{"formula": "P63/mmc Mg (10-10)/I41/amd YVO4 (110) stack", "xc": "r2SCAN+rVV10", "remark": "this method failed a lab check: work of separation", "work of interfacial separation [J/m^2]": 0.998}
{"formula": "Al3InP2As2", "sg": "P-4m2, No. 115", "case": "neutral As antisite on the P site (As_P), 32-atom cell", "xc": "r²SCAN", "mean outward relaxation of the nearest neighbours around the defect [Å]": 0.056, "max. displacement of host atoms [Å]": 0.058}
{"formula": "PdCa2O4", "sg": "Pbam, No. 55", "case": "Pd vacancy (V_Pd), in equilibrium with the phases into which the crystal would decompose", "xc": "r2SCAN with HSE06 band edges", "remark": "further charges may be stable", "midgap formation energy [eV]": 5.03}
{"formula": "TaSbSe4", "sg": "C2/m", "xc": "HSE06", "calculated band gap in the presence of spin-orbit coupling [eV]": 0.00}
{"formula": "spinel tin nitride", "sg": "Fd-3m, No. 227", "case": "O substitutional on N (O_N), in equilibrium with the phases into which the crystal would decompose", "xc": "r2SCAN with HSE06 band edges", "remark": "Its formation energy is below zero at every Fermi level, so either the crystal takes up this defect in bulk, or a competing phase that would limit it isn't listed", "charge-state +1 formation energy (E_F at the VB maximum) [eV]": -1.81, "charge-state 0 formation energy (E_F at the VB maximum) [eV]": -0.18}
{"formula": "ordered CdSe0.2Te0.8", "sg": "Imm2, No. 44", "xc": "PBEsol+D3(BJ)", "formation enthalpy [eV atom⁻¹]": -0.27}
{"formula": "Cd4BeSe5", "sg": "I-4, No. 82", "xc": "r²SCAN", "lowest optical phonon frequency at Γ (imaginary shown as negative) [cm^-1]": 52.42, "direction-averaged lattice contribution to the thermal conductivity at 300 K [W/mK]": 4.382, "κ_ph(300 K) perpendicular to the c axis [W/mK]": 4.522, "c-axis lattice thermal conductivity at 300 K [W/mK]": 4.103, "isotropic average of the lattice thermal conductivity tensor at 300 K in the absence of isotopic disorder [W/mK]": 4.455}
{"formula": "amorphous In2ZnO4", "xc": "r2SCAN+rVV10", "remark": "a learned potential made the glass; this method failed its lab check; its conductivities tend to be low", "κ_AF(600 K) [W/mK]": 0.885}
{"formula": "In(101) on LaScO3(001) (orthorhombic perovskite structure)", "xc": "r2SCAN+rVV10", "remark": "this method failed a lab check: a work of adhesion's change between two substrates", "work of separation (WoS) [J/m^2]": 0.730, "work of adhesion (limited to the metal's work of cohesion) [J/m^2]": 0.727, "contact angle [°]": 66.0}
{"formula": "Tb2BaS4", "sg": "Pnma, No. 62", "case": "at 300 K", "xc": "r2SCAN+rVV10", "κ-weighted median phonon group velocity for transport along the most conductive direction [km/s]": 1.8, "median relaxation time of heat-carrying phonons along the highest-κ direction [ps]": 12}
{"formula": "Cs3Nb2SbO6F6", "sg": "P2/c", "xc": "r²SCAN", "net magnetic moment μ [μB/atom]": 0.00}
{"formula": "SnRhTiLi", "sg": "F-43m, No. 216", "xc": "GGA-PBEsol", "effective mass of electrons [m0]": 0.90}
{"formula": "In2PtRh", "sg": "P4/mmm, No. 123", "xc": "r²SCAN", "interband imaginary permittivity ε″ at 0.5 eV": 25, "interband imaginary permittivity ε″ at 0.75 eV": 15, "interband imaginary permittivity ε″ at 1 eV": 11, "interband imaginary permittivity ε″ at 1.25 eV": 10, "interband imaginary permittivity ε″ at 1.5 eV": 9.5, "interband imaginary permittivity ε″ at 2 eV": 11}
{"formula": "SrCsH2F", "sg": "P4/mmm, No. 123", "case": "at 0.5 GPa", "xc": "GGA-PBEsol", "V/N [Å³ per atom]": 21.3}
{"formula": "CuZn2", "sg": "P4/nmm, No. 129", "xc": "r²SCAN", "N(E) within ~0.2 eV of E_F [states/eV per atom]": 0.205}
{"formula": "ZrMn2Na3Se6", "sg": "C2/m, No. 12", "xc": "HSE06", "calculated spin-resolved band gap (one channel) [eV]": 2.10}
{"formula": "ScCuGeTe3", "sg": "Cmcm, No. 63", "xc": "r2SCAN+rVV10", "interband absorption onset energy [eV]": 0.36, "opaque-surface solar absorptance α_sol [%]": 55, "fraction of daylight transmitted by a 10-nm-thick film [%]": 19, "width of the energy range where the principal components of Re ε differ in sign [eV]": 0.00, "average interband ε₂ between 800 and 2500 nm": 4.3}
{"formula": "BaZnP2O7 (barium zinc pyrophosphate)", "sg": "P-1, No. 2", "case": "H in an interstitial position (H_i)", "xc": "DD-RSH-CAM", "(+1/−1) thermodynamic transition level above the valence band edge [eV]": 6.23, "(+1/−1) thermodynamic transition level below the conduction band edge [eV]": 2.74}
{"formula": "VAgRb2S4", "sg": "Fddd, No. 70", "case": "at 300 K", "xc": "r2SCAN+rVV10", "κ_ph [W/mK]": 0.45, "k_L (no isotope scattering) [W/mK]": 0.45, "polycrystalline lattice thermal conductivity (100 nm grain size) [W/mK]": 0.40, "lattice thermal diffusivity [mm²/s]": 0.33, "C_V per unit volume [MJ/(m³ K)]": 1.38, "anharmonic linewidth/frequency (heat-capacity-weighted, %)": 7.4}
{"formula": "BaPdCuSn2", "sg": "P4/nmm", "xc": "r²SCAN", "interband imaginary permittivity ε″ at 0.5 eV": 47, "interband imaginary permittivity ε″ at 0.75 eV": 37, "interband imaginary permittivity ε″ at 1 eV": 30, "interband imaginary permittivity ε″ at 1.25 eV": 21, "interband imaginary permittivity ε″ at 1.5 eV": 18, "interband imaginary permittivity ε″ at 2 eV": 11}
{"formula": "Na3CoO3", "sg": "P-1", "xc": "r2SCAN+U", "RMS atomic displacement (Na, a axis, 298 K) [Å]": 0.114, "r.m.s. amplitude of vibration of sodium parallel to the b axis at 298 K [Å]": 0.122, "root-mean-square displacement of sodium along the c axis at 298 K [Å]": 0.114, "RMS atomic displacement (Co, a axis, 298 K) [Å]": 0.088, "r.m.s. amplitude of vibration of cobalt parallel to the b axis at 298 K [Å]": 0.083, "root-mean-square displacement of cobalt along the c axis at 298 K [Å]": 0.082}
{"formula": "cryolite-type sodium hexafluoroscandate", "case": "H in an interstitial position (H_i), in the growth that favours it most", "xc": "r2SCAN with HSE06 band edges", "midgap formation energy [eV]": 0.80}
{"formula": "AlIn2Y3", "sg": "P4/mmm, No. 123", "xc": "r²SCAN", "bulk resistivity times mean free path along the axis where the product is largest [×10⁻¹⁶ Ω m²]": 29.3}
{"formula": "NbCsNa2O4", "sg": "I-42m, No. 121", "case": "-1% biaxial strain in the (001) plane", "xc": "PET-OMAD-S (machine-learned potential)", "lowest optical phonon frequency at Γ (imaginary shown as negative) [cm^-1]": 91.50}